Formula & Symmetry & System & Functional & Remark & Result \\
\hline
CsHgNO3Cl2 & P63/mmc, hexagonal & - & r2SCAN & - & volume 21.8 Å³ per atom \\
Nb4SnC2S & P-6m2, hexagonal & - & r2SCAN & - & volume 14.9 Å³ per atom \\
NiPdZn2 intermetallic & P4/mmm, tetragonal & - & r2SCAN & - & elastic constant (C11) 234 GPa; elastic constant (C12) 111 GPa; elastic constant (C13) 148 GPa; elastic constant (C33) 195 GPa; elastic constant (C44) 102 GPa; elastic constant (C66) 75.1 GPa \\
Mg2SeS & R-3m, rhombohedral & Cl-on-S substitution & HSE06 & - & transition level above valence band (+1/0) 2.88 eV; transition level below conduction band (+1/0) 0.02 eV \\
BaCaAg4 & P6/mmm & - & r2SCAN & - & plasma frequency 3.97 eV; rms Fermi velocity 7.34 ×10⁵ m/s; resistivity times mean free path 24.2 ×10⁻¹⁶ Ω m²; lowest plasma frequency 2.93 eV; highest plasma frequency 4.40 eV; resistivity times mean free path along best axis 20.0 ×10⁻¹⁶ Ω m² \\
Sr3GeP4 & Pnma, orthorhombic & - & r²SCAN+rVV10 & - & bulk over shear modulus 1.60; longitudinal sound speed 4.77 km/s; transverse sound speed 2.79 km/s; mean sound speed 3.09 km/s; Debye temperature 315 K; minimum lattice thermal conductivity 0.68 W/(m K) \\
BaZrWO6 (barium zirconium tungsten oxide) & P-31c, trigonal & free carriers (electrons) & r²SCAN with spin–orbit coupling & - & Seebeck coefficient at 600 K (doping 1e+18 per cm³) -777 μV/K; Seebeck coefficient at 600 K (doping 1e+19 per cm³) -578 μV/K; Seebeck coefficient at 600 K (doping 1e+20 per cm³) -380 μV/K; Seebeck coefficient at 600 K (doping 1e+21 per cm³) -181 μV/K \\
MgZn7O8 (magnesium zinc oxide) & Cm, monoclinic & Li-on-Mg substitution, under the most favorable growth conditions for the defect & r²SCAN with HSE06 band edges & further charges may be stable & formation energy with Fermi level in mid gap 0.67 eV \\